Computed values

With r²SCAN, we obtain for ZnMo2O7 (P21) a shear modulus μ of 14.7 GPa, a Young's modulus E of 33.3 GPa, a Poisson's coefficient ν of 0.13, a calculated density of 3.39 g cm⁻³, an inverse volume compressibility of 13.0 GPa and an AU of 2.1.

With HSE06+SOC, we obtain for valence-band holes in ZrSnF6 (P2/c) a Seebeck coefficient S at T = 300 K and doping concentration 1e+18 cm⁻³ of 553 μV K⁻¹, a Seebeck coefficient S at T = 300 K and doping concentration 1e+19 cm⁻³ of 357 μV K⁻¹, a Seebeck coefficient S at T = 300 K and doping concentration 1e+20 cm⁻³ of 177 μV K⁻¹ and a Seebeck coefficient S at T = 300 K and doping concentration 1e+21 cm⁻³ of 79 μV K⁻¹.

Calculations on Ba2Au4InSi3 (P-4m2) with r²SCAN yield a hyperbolic bandwidth of 0.00 eV and an average imaginary part of the interband relative permittivity (800–2500 nm) of 24.

Calculations on Ba4Ta2O9 (P63/m) with HSE06 yield a calculated largest energy gap near the Fermi level of 5.647 eV and a calculated energy gap between occupied and unoccupied states of 5.647 eV.

Calculations on TiCu8 (I4/mmm) with r²SCAN (remark: metallic, and in good metals electrons carry most of the heat) yield a K/G of 3.34, a compressional wave velocity of 5.07 km/s, a transverse wave speed cT of 2.34 km/s, an average speed of sound of 2.64 km/s, a Debye temperature θD of 343 K and a κ_min of 1.0 W/m·K.

With r²SCAN+U, we obtain for Li4NpO5 (I4/m) an average volume of lithium atoms by Bader partitioning of 3.0 Å^3, an average volume of neptunium atoms by Bader partitioning of 13.7 Å^3 and an average volume of oxygen atoms by Bader partitioning of 14.4 Å^3.

With r²SCAN+U, we obtain for CaMo2O2(PO4)2 (C2/c) an energy offset ΔE to the next same-spin valence band of 0.07 eV.

With SevenNet-0 (machine-learned potential), we obtain for Ba3In2O5Se (P4/mmm) a C44 of 18.43 GPa, a Poisson's ratio (Hill) of 0.336, a longitudinal wave velocity of the polycrystalline aggregate of 4.023 km/s, a shear sound speed (polycrystalline) of 2.001 km/s and a Debye temperature from elastic constants of 246.9 K.

With r²SCAN+rVV10, we obtain for TaNiAs (Pnma) a calculated density of 12.54 g cm⁻³, a signed distance to the hull of all other phases (positive above) of 26 meV atom⁻¹, an atomization energy per atom of 5.88 eV/atom and a N(EF) of 0.12 per eV per atom.

With r²SCAN+U shifted to the HSE06 gap, we obtain for Rb2CrCl2F4 (I4/mmm) a calculated optical absorption onset relative to Eg of 2.28 eV, a direct absorption onset at α = 10 μm⁻¹ of 5.13 eV, a coefficient of direct absorption for 589 nm light of 0.00 per μm and a photovoltaic efficiency limit of a 0.5 μm film from direct optical transitions of 0.8 %.

Calculations on HfTi2Ga4 (Immm) (at 8 GPa) with PET-MAD-S 1.6 (machine-learned potential) yield a V/N of 15.4 Å^3/atom.

Calculations on CoIrGaAl (F-43m) with r²SCAN yield an unscreened Drude plasma frequency ħω_p of 4.60 eV, a lowest plasmon energy ħω_pl of 20.48 eV, a plasmonic quality factor −ε1/ε2 at 633 nm of 0.17, an absorptance averaged over the solar spectrum in the opaque limit of 45 %, a luminous transmittance T_lum for a 10 nm thin film of 27 % and an average imaginary part of the interband relative permittivity (800–2500 nm) of 22.

Calculations on valence-band holes in PbGe(PO4)2 (C2/c) with r²SCAN+SOC yield a peak relaxation-time-normalized power factor at 300 K of 6.1 ×10¹⁰ W/(m K² s), a peak relaxation-time-normalized power factor at 600 K of 11 ×10¹⁰ W/(m K² s) and a peak relaxation-time-normalized power factor at 900 K of 14 ×10¹⁰ W/(m K² s).

With r²SCAN+rVV10, we obtain for C28H32N6 (P-1) a V/N of 9.0 Å^3/atom.

With r²SCAN, we obtain for InNbO3 (0001) (R-3) (terminated by In over 3 O) a perpendicular relaxation of the outermost indium atoms away from the slab's central plane of 0.00 Å.

Calculations on SrCd4Se2S3 (Immm) with evGW0@PBEsol yield a calculated band gap of 1.01 eV.